First-principles data

Compound, Space group, Functional, Result
tetragonal SrYCu₂, P4/mmm, r²SCAN, interband part of Im ε(ω) at a photon energy of 3 eV 9.4; interband part of Im ε(ω) at a photon energy of 5 eV 5.5
ScNbPd14, P4/mmm, r²SCAN, interband part of Im ε(ω) at a photon energy of 0.5 eV 86; interband part of Im ε(ω) at a photon energy of 0.75 eV 50; interband part of Im ε(ω) at a photon energy of 1 eV 38; interband part of Im ε(ω) at a photon energy of 1.25 eV 32; interband part of Im ε(ω) at a photon energy of 1.5 eV 37; interband part of Im ε(ω) at a photon energy of 2 eV 28
orthorhombic ScCo₂BC, Cmcm, r²SCAN, interband part of Im ε(ω) at a photon energy of 0.5 eV 59; interband part of Im ε(ω) at a photon energy of 0.75 eV 34; interband part of Im ε(ω) at a photon energy of 1 eV 35; interband part of Im ε(ω) at a photon energy of 1.25 eV 32; interband part of Im ε(ω) at a photon energy of 1.5 eV 27; interband part of Im ε(ω) at a photon energy of 2 eV 21
orthorhombic Cu₂AsSe₂S, Cmc2₁, r²SCAN, interband part of Im ε(ω) at a photon energy of 3 eV 6.6; interband part of Im ε(ω) at a photon energy of 5 eV 3.8
rhombohedral CaMg₃Cu₈, R3m, r²SCAN, interband part of Im ε(ω) at a photon energy of 0.5 eV 156; interband part of Im ε(ω) at a photon energy of 0.75 eV 55; interband part of Im ε(ω) at a photon energy of 1 eV 25; interband part of Im ε(ω) at a photon energy of 1.25 eV 16; interband part of Im ε(ω) at a photon energy of 1.5 eV 13; interband part of Im ε(ω) at a photon energy of 2 eV 8.9
rhombohedral LaMg₂AgAu₄, R3̄m, r²SCAN, interband part of Im ε(ω) at a photon energy of 3 eV 8.7; interband part of Im ε(ω) at a photon energy of 5 eV 4.0
HfTi3C4, Pm-3m, r²SCAN, interband part of Im ε(ω) at a photon energy of 3 eV 16; interband part of Im ε(ω) at a photon energy of 5 eV 11
monoclinic PtCu₃Au₄, C2/m, r²SCAN, interband part of Im ε(ω) at a photon energy of 3 eV 8.0; interband part of Im ε(ω) at a photon energy of 5 eV 5.0
La2YRh4Ga3, P-4m2, r²SCAN, interband part of Im ε(ω) at a photon energy of 0.5 eV 62; interband part of Im ε(ω) at a photon energy of 0.75 eV 25; interband part of Im ε(ω) at a photon energy of 1 eV 28; interband part of Im ε(ω) at a photon energy of 1.25 eV 27; interband part of Im ε(ω) at a photon energy of 1.5 eV 24; interband part of Im ε(ω) at a photon energy of 2 eV 21
tetragonal FeCoPd₄, P4/mmm, r²SCAN, interband part of Im ε(ω) at a photon energy of 0.5 eV 59; interband part of Im ε(ω) at a photon energy of 0.75 eV 37; interband part of Im ε(ω) at a photon energy of 1 eV 31; interband part of Im ε(ω) at a photon energy of 1.25 eV 32; interband part of Im ε(ω) at a photon energy of 1.5 eV 26; interband part of Im ε(ω) at a photon energy of 2 eV 22
trigonal ScAl₂Ge₂, P3̄m1, r²SCAN, interband part of Im ε(ω) at a photon energy of 3 eV 19; interband part of Im ε(ω) at a photon energy of 5 eV 11
tetragonal ScTiCu₄GaAl, P4/mmm, r²SCAN, interband part of Im ε(ω) at a photon energy of 0.5 eV 31; interband part of Im ε(ω) at a photon energy of 0.75 eV 21; interband part of Im ε(ω) at a photon energy of 1 eV 17; interband part of Im ε(ω) at a photon energy of 1.25 eV 24; interband part of Im ε(ω) at a photon energy of 1.5 eV 22; interband part of Im ε(ω) at a photon energy of 2 eV 12
Mg2MnTaN4, P2/m, r²SCAN, interband part of Im ε(ω) at a photon energy of 0.5 eV 4.4; interband part of Im ε(ω) at a photon energy of 0.75 eV 2.7; interband part of Im ε(ω) at a photon energy of 1 eV 3.5; interband part of Im ε(ω) at a photon energy of 1.25 eV 3.7; interband part of Im ε(ω) at a photon energy of 1.5 eV 1.6; interband part of Im ε(ω) at a photon energy of 2 eV 2.7
trigonal Pd₂SnTe₃, P3̄m1, r2SCAN+rVV10, interband part of Im ε(ω) at a photon energy of 3 eV 9.8; interband part of Im ε(ω) at a photon energy of 5 eV 4.1
Ti3MnFe4, P4/mmm, r²SCAN, interband part of Im ε(ω) at a photon energy of 0.5 eV 73; interband part of Im ε(ω) at a photon energy of 0.75 eV 49; interband part of Im ε(ω) at a photon energy of 1 eV 34; interband part of Im ε(ω) at a photon energy of 1.25 eV 28; interband part of Im ε(ω) at a photon energy of 1.5 eV 20; interband part of Im ε(ω) at a photon energy of 2 eV 18
Sr4P, Pm-3m, r2SCAN+rVV10, interband part of Im ε(ω) at a photon energy of 3 eV 4.8; interband part of Im ε(ω) at a photon energy of 5 eV 2.0
Zn7Ga, I4/mmm, r²SCAN, interband part of Im ε(ω) at a photon energy of 0.5 eV 155; interband part of Im ε(ω) at a photon energy of 0.75 eV 44; interband part of Im ε(ω) at a photon energy of 1 eV 18; interband part of Im ε(ω) at a photon energy of 1.25 eV 9.9; interband part of Im ε(ω) at a photon energy of 1.5 eV 6.1; interband part of Im ε(ω) at a photon energy of 2 eV 4.7
antifluorite Be₂B, -, r²SCAN, interband part of Im ε(ω) at a photon energy of 0.5 eV 25; interband part of Im ε(ω) at a photon energy of 0.75 eV 11; interband part of Im ε(ω) at a photon energy of 1 eV 15; interband part of Im ε(ω) at a photon energy of 1.25 eV 11; interband part of Im ε(ω) at a photon energy of 1.5 eV 3.9; interband part of Im ε(ω) at a photon energy of 2 eV 0.89
rhombohedral CaAu₄Zn₂Ga, R3̄m, r²SCAN, interband part of Im ε(ω) at a photon energy of 0.5 eV 59; interband part of Im ε(ω) at a photon energy of 0.75 eV 64; interband part of Im ε(ω) at a photon energy of 1 eV 47; interband part of Im ε(ω) at a photon energy of 1.25 eV 29; interband part of Im ε(ω) at a photon energy of 1.5 eV 20; interband part of Im ε(ω) at a photon energy of 2 eV 17
cubic Ba₃Ta₄O₁₂, Im3̄m, r²SCAN, interband part of Im ε(ω) at a photon energy of 0.5 eV 6.8; interband part of Im ε(ω) at a photon energy of 0.75 eV 2.1; interband part of Im ε(ω) at a photon energy of 1 eV 0.61; interband part of Im ε(ω) at a photon energy of 1.25 eV 0.24; interband part of Im ε(ω) at a photon energy of 1.5 eV 0.12; interband part of Im ε(ω) at a photon energy of 2 eV 0.04
hexagonal La₃Rh₂IrSn₃, P6̄2m, r²SCAN, interband part of Im ε(ω) at a photon energy of 0.5 eV 42; interband part of Im ε(ω) at a photon energy of 0.75 eV 22; interband part of Im ε(ω) at a photon energy of 1 eV 17; interband part of Im ε(ω) at a photon energy of 1.25 eV 16; interband part of Im ε(ω) at a photon energy of 1.5 eV 17; interband part of Im ε(ω) at a photon energy of 2 eV 17
CaMgCu2Ge2, P-3m1, r²SCAN, interband part of Im ε(ω) at a photon energy of 0.5 eV 36; interband part of Im ε(ω) at a photon energy of 0.75 eV 25; interband part of Im ε(ω) at a photon energy of 1 eV 18; interband part of Im ε(ω) at a photon energy of 1.25 eV 15; interband part of Im ε(ω) at a photon energy of 1.5 eV 14; interband part of Im ε(ω) at a photon energy of 2 eV 6.2
tetragonal Hf₄Ni₃As₈, P4̄m2, r²SCAN, interband part of Im ε(ω) at a photon energy of 3 eV 15; interband part of Im ε(ω) at a photon energy of 5 eV 10
orthorhombic La₃PdAg₃, Imm2, r²SCAN, interband part of Im ε(ω) at a photon energy of 3 eV 8.3; interband part of Im ε(ω) at a photon energy of 5 eV 5.2
rhombohedral Hf₂VFe₃, R3̄m, r²SCAN, interband part of Im ε(ω) at a photon energy of 3 eV 17; interband part of Im ε(ω) at a photon energy of 5 eV 8.5
monoclinic Ba₂Bi₃Sb₂, C2/m, r2SCAN+rVV10, interband part of Im ε(ω) at a photon energy of 0.5 eV 31; interband part of Im ε(ω) at a photon energy of 0.75 eV 36; interband part of Im ε(ω) at a photon energy of 1 eV 24; interband part of Im ε(ω) at a photon energy of 1.25 eV 21; interband part of Im ε(ω) at a photon energy of 1.5 eV 24; interband part of Im ε(ω) at a photon energy of 2 eV 19
EuPdP, P63/mmc, r²SCAN, interband part of Im ε(ω) at a photon energy of 3 eV 5.1; interband part of Im ε(ω) at a photon energy of 5 eV 6.6
orthorhombic TiRhZn₂, Pmmn, r²SCAN, interband part of Im ε(ω) at a photon energy of 3 eV 15; interband part of Im ε(ω) at a photon energy of 5 eV 8.3
Y3Cu4Au2, C2/m, r²SCAN, interband part of Im ε(ω) at a photon energy of 3 eV 8.9; interband part of Im ε(ω) at a photon energy of 5 eV 4.1
orthorhombic Ca₂Ir₂Sn, Immm, r²SCAN, interband part of Im ε(ω) at a photon energy of 0.5 eV 21; interband part of Im ε(ω) at a photon energy of 0.75 eV 13; interband part of Im ε(ω) at a photon energy of 1 eV 15; interband part of Im ε(ω) at a photon energy of 1.25 eV 13; interband part of Im ε(ω) at a photon energy of 1.5 eV 14; interband part of Im ε(ω) at a photon energy of 2 eV 16
trigonal Eu₃Cu₂Zn₂P₄, P3̄m1, r²SCAN, interband part of Im ε(ω) at a photon energy of 3 eV 11; interband part of Im ε(ω) at a photon energy of 5 eV 9.1
orthorhombic Hf₃In₅, Cmmm, r²SCAN, interband part of Im ε(ω) at a photon energy of 3 eV 19; interband part of Im ε(ω) at a photon energy of 5 eV 10